First-principles data

DFT-r2SCAN predicts that the Y-Sc-Al compound Y3ScAl8 [P3m1] has a ΔE_f of -0.55 eV per atom.
DFT-r2SCAN gives La3MnN5 (lanthanum manganese nitride) [I4/mcm] a modulus of elasticity in shear of 67.5 GPa, a modulus of elasticity in tension of 174 GPa, a ν of 0.29, a density ρ of 6.81 g/cm³, a bulk modulus of 136 GPa and an elastic anisotropy (universal index) of 0.27.
r2SCAN+SOC predicts that Ca6Si2NF [Fm-3m] (remark: The undoped crystal's own electrons and holes change the coefficient by 10 μV/K or more up to 10¹⁸ per cm³ at 600 K and up to 10¹⁹ at 900 K, and the second set's often at heavier doping and lower temperature too. Those values hang on the gap, and on giving electrons and holes the same relaxation time. r2SCAN usually makes a gap too narrow. HSE06 gives these bands a gap of 0.66 eV) has a 300 K thermoelectric power (TEP) without doping of -25 uV/K, a 600 K thermoelectric power (TEP) without doping of 45 uV/K and a 900 K thermoelectric power (TEP) without doping of 58 uV/K.
DFT-HSE06 predicts that a substitutional titanium impurity at the gallium site complexed with a substitutional fluorine impurity at the oxygen site in β-Ga2O3 (remark: shallow levels aren't counted) has a maximum stable defect charge q of 2 e and a lowest charge at which the defect is stable of 1 e.
DFT-r2SCAN predicts that ordered Sc3In1.5Ga0.5 [P2_1/m] has a DOS at the Fermi level of 0.69 per eV per atom.
HSE06 with r2SCAN's spin-orbit shift gives HgI2 on WS2 a calculated bandgap of the bottom layer of 2.04 eV and a calculated bandgap of the top layer of 2.56 eV.
rev-vdW-DF2 gives TeS2 [C2] (at 1 GPa) a cell volume per atom of 24.4 Å³ per atom.
DFT-r2SCAN predicts that the neutral tantalum vacancy in Ta12MoO33 (tantalum molybdenum oxide) [C2] (site 4c at 0.13 0.5 0.23, Ta-rich) has an E_f (unrelaxed) of 19.90 eV and a change in total magnetic moment of 1 μ_B.